Computed values

hybrid DFT (HSE06) run on BaLa2SnO6 (barium lanthanum tin oxide) [R3, #146] finished: cell volume V (hexagonal axes) = 505.4 Å³, number of formula units Z = 3
DFT (r2SCAN) run on NiZrTe2 (nickel zirconium telluride) [P3m1, #156] finished: cell volume V (4 atoms) = 94.88 Å³
hybrid DFT (HSE06) run on Ba2Sn [I4/mmm] (remark: doubtful: it relaxed to a cell whose proportions differ from the given one's by over 8%) finished: cell volume V (6 atoms) = 291.5 Å³
PET-OMat-S (machine-learned potential) run on Zr2Ru3CoSi2Ge [Amm2, #38] finished: cell volume V = 273.5 Å³, number of formula units Z = 2
r2SCAN+U run on FeF4 (iron tetrafluoride) [Cmcm, #63] finished: cell volume V (Z = 4) = 296.0 Å³
r2SCAN+rVV10 run on MgO2 (magnesium peroxide) [Pa-3, #205] finished: cell volume V (12 atoms) = 112.1 Å³
DFT (r2SCAN) run on RhTe (rhodium monotelluride) [P63mc, #186] finished: cell volume V = 96.26 Å³, number of atoms in the cell = 4, volume per atom = 24.07 Å³
DFT (r2SCAN) run on angelellite (Fe4O3(AsO4)2) [P-1] finished: cell volume V (17 atoms) = 189.2 Å³
GFN1-xTB (tight binding) run on SnGe2Si5 [Amm2, #38] finished: cell volume V = 376.4 Å³, number of formula units Z = 2
PET-OMat-S (machine-learned potential) run on MnAu6Cd2 intermetallic [C2/m, #12] (remark: not the ground state) finished: cell volume V = 327.5 Å³, number of formula units Z = 2, volume per atom = 18.20 Å³
MACE-MPA-0 (machine-learned potential) run on ZnIn2GeO6 [P-6m2, #187] finished: cell volume V (Z = 1) = 125.0 Å³, volume per atom = 12.50 Å³
DFT (r2SCAN) run on Cr2MnC2 (chromium manganese carbide) [Pnma, #62] finished: cell volume V = 179.8 Å³, number of atoms in the cell = 20
SevenNet-0 (machine-learned potential) run on AgIBr6 [Fm-3m] finished: cell volume V = 1334 Å³, number of atoms in the cell = 32, volume per atom = 41.68 Å³
DFT (PBEsol) run on Ac4N2TeSeI2 [Cm, #8] finished: cell volume V = 639.3 Å³, number of atoms in the cell = 20, volume per atom = 31.96 Å³
DFT (r2SCAN) run on Co3GaSn2 [P6/mmm] finished: cell volume V = 97.68 Å³, number of formula units Z = 1, volume per atom = 16.28 Å³
r2SCAN+rVV10 run on Au2Mn intermetallic [C2/m, #12] finished: cell volume V = 98.61 Å³, number of formula units Z = 2